Calculated properties

| crystal | symmetry | method | result |
|---|---|---|---|
| YVO3 | C2/c | r2SCAN+U | field gradient Vzz (Y) 8.46 ×10²¹ V/m²; field gradient's asymmetry (Y) 0.84 |
| SrAu2SiTe4 | I222 | r2SCAN+rVV10 | field gradient Vzz (Te) -39.9 ×10²¹ V/m²; field gradient's asymmetry (Te) 0.96 |
| UAcTlO6 | P-31c, No. 163 | r2SCAN meta-GGA | field gradient Vzz (Tl) 10.2 ×10²¹ V/m²; field gradient's asymmetry (Tl) 0.00; field gradient Vzz (Ac) -10.3 ×10²¹ V/m²; field gradient's asymmetry (Ac) 0.00; field gradient Vzz (U) 2.95 ×10²¹ V/m²; field gradient's asymmetry (U) 0.00 |
| Pt6WMg | Fm-3m, No. 225 | r2SCAN meta-GGA | field gradient Vzz (Mg) 0.00 ×10²¹ V/m²; field gradient Vzz (W) 0.00 ×10²¹ V/m² |
| CdCaP2O7 | P-1, No. 2 | r2SCAN meta-GGA | field gradient Vzz (Ca) -2.43 ×10²¹ V/m²; field gradient's asymmetry (Ca) 0.95; quadrupole coupling size (Ca) 2.40 MHz; highest NQR line (Ca) 0.463 MHz; field gradient Vzz (Cd) -4.31 ×10²¹ V/m²; field gradient's asymmetry (Cd) 0.13 |
| AcAgNa2Cl6 | R3, No. 146 | r2SCAN+rVV10 | field gradient Vzz (Ag) 1.80 ×10²¹ V/m²; field gradient's asymmetry (Ag) 0.00; field gradient Vzz (Ac) 11.8 ×10²¹ V/m²; field gradient's asymmetry (Ac) 0.00 |
| Al4Pt3NiLa2 | P-4m2, No. 115 | r2SCAN meta-GGA | field gradient Vzz (La) 6.25 ×10²¹ V/m²; field gradient's asymmetry (La) 0.15; quadrupole coupling size (La) 31.1 MHz; highest NQR line (La) 6.65 MHz; field gradient Vzz (Ni) 2.14 ×10²¹ V/m²; field gradient's asymmetry (Ni) 0.00 |
| Sc5Ir4Ga | P4/mmm | r2SCAN meta-GGA | field gradient Vzz (Ga) 1.82 ×10²¹ V/m²; field gradient's asymmetry (Ga) 0.00; quadrupole coupling size (Ga) 7.54 MHz; highest NQR line (Ga) 3.77 MHz |
| Al6GaAg | P4/mmm, No. 123 | r2SCAN meta-GGA | field gradient Vzz (Ag) -1.42 ×10²¹ V/m²; field gradient's asymmetry (Ag) 0.00; field gradient Vzz (Ga) -2.42 ×10²¹ V/m²; field gradient's asymmetry (Ga) 0.00; quadrupole coupling size (Ga) 9.99 MHz; highest NQR line (Ga) 5.00 MHz |
| CdYCsI6 | P312, No. 149 | r2SCAN+rVV10 | field gradient Vzz (Cd) -0.67 ×10²¹ V/m²; field gradient's asymmetry (Cd) 0.00; field gradient Vzz (I) -19.4 ×10²¹ V/m²; field gradient's asymmetry (I) 0.51; quadrupole coupling size (I) 322 MHz; highest NQR line (I) 92.3 MHz |
| GaAgLa | P-6m2, No. 187 | r2SCAN meta-GGA | field gradient Vzz (Ag) 20.0 ×10²¹ V/m²; field gradient's asymmetry (Ag) 0.00; field gradient Vzz (Ga) 7.48 ×10²¹ V/m²; field gradient's asymmetry (Ga) 0.00; quadrupole coupling size (Ga) 30.9 MHz; highest NQR line (Ga) 15.5 MHz |
| LaScGa2Al2 | P-3m1 | r2SCAN meta-GGA | field gradient Vzz (Al) 1.59 ×10²¹ V/m²; field gradient's asymmetry (Al) 0.00; quadrupole coupling size (Al) 5.62 MHz; highest NQR line (Al) 1.69 MHz |
| AlLaBa2S5 | Cmc21, No. 36 | r2SCAN+rVV10 | field gradient Vzz (La) 4.73 ×10²¹ V/m²; field gradient's asymmetry (La) 0.03; quadrupole coupling size (La) 23.6 MHz; highest NQR line (La) 5.05 MHz; field gradient Vzz (Al) -2.12 ×10²¹ V/m²; field gradient's asymmetry (Al) 0.33 |
| Be2FeF6 | C2/c | r2SCAN+U | field gradient Vzz (Be) 0.189 ×10²¹ V/m²; field gradient's asymmetry (Be) 0.82; quadrupole coupling size (Be) 0.242 MHz; highest NQR line (Be) 0.134 MHz; field gradient Vzz (Fe) 20.4 ×10²¹ V/m²; field gradient's asymmetry (Fe) 0.22 |
| AuFr2I5 | I4mm, No. 107 | r2SCAN+rVV10 | field gradient Vzz (Fr) 5.75 ×10²¹ V/m²; field gradient's asymmetry (Fr) 0.20 |
| Sr3SiP4 | Pnma, No. 62 | r2SCAN meta-GGA | field gradient Vzz (Si) -3.23 ×10²¹ V/m²; field gradient's asymmetry (Si) 0.63 |
| Sr3NbAs3O | Pnma | r2SCAN+rVV10 | field gradient Vzz (Nb) -5.01 ×10²¹ V/m²; field gradient's asymmetry (Nb) 0.38; quadrupole coupling size (Nb) 38.8 MHz; highest NQR line (Nb) 6.39 MHz; field gradient Vzz (O) -0.41 ×10²¹ V/m²; field gradient's asymmetry (O) 0.65 |
| Au4RhMg2 | I4/mmm, No. 139 | r2SCAN meta-GGA | field gradient Vzz (Mg) 1.82 ×10²¹ V/m²; field gradient's asymmetry (Mg) 0.86; quadrupole coupling size (Mg) 8.76 MHz; highest NQR line (Mg) 2.37 MHz; field gradient's asymmetry (Rh) 0.00 |
| Y4GeS3 | I4/mmm, No. 139 | r2SCAN meta-GGA | field gradient Vzz (Ge) -1.77 ×10²¹ V/m²; field gradient's asymmetry (Ge) 0.00; quadrupole coupling size (Ge) 8.37 MHz; highest NQR line (Ge) 1.39 MHz |
| C15H16F3NO4 | P-1, No. 2 | r2SCAN+rVV10 | field gradient Vzz (N) -5.76 ×10²¹ V/m²; field gradient's asymmetry (N) 0.60; quadrupole coupling size (N) 2.85 MHz; highest NQR line (N) 2.56 MHz |
| KZn(HSO4)(SO4)·2H2O | P1 | r2SCAN meta-GGA | field gradient Vzz (K) -1.91 ×10²¹ V/m²; field gradient's asymmetry (K) 0.99; quadrupole coupling size (K) 2.78 MHz; highest NQR line (K) 1.60 MHz; field gradient Vzz (Zn) 1.02 ×10²¹ V/m²; field gradient's asymmetry (Zn) 0.96 |
| Ag3PdSr4 | Pmm2, No. 25 | r2SCAN meta-GGA | field gradient Vzz (Pd) -4.52 ×10²¹ V/m²; field gradient's asymmetry (Pd) 0.86; quadrupole coupling size (Pd) 72.1 MHz; highest NQR line (Pd) 19.5 MHz |
| RhCrCaP2 | I-4m2, No. 119 | r2SCAN meta-GGA | field gradient Vzz (Ca) -1.39 ×10²¹ V/m²; field gradient's asymmetry (Ca) 0.15; quadrupole coupling size (Ca) 1.37 MHz; highest NQR line (Ca) 0.294 MHz; field gradient Vzz (Cr) 0.76 ×10²¹ V/m²; field gradient's asymmetry (Cr) 0.56 |
| ZnTa4Si | I422, No. 97 | r2SCAN meta-GGA | field gradient Vzz (Ta) -11.4 ×10²¹ V/m²; field gradient's asymmetry (Ta) 0.54; quadrupole coupling size (Ta) 876 MHz; highest NQR line (Ta) 182 MHz; field gradient Vzz (Zn) 5.77 ×10²¹ V/m²; field gradient's asymmetry (Zn) 0.00 |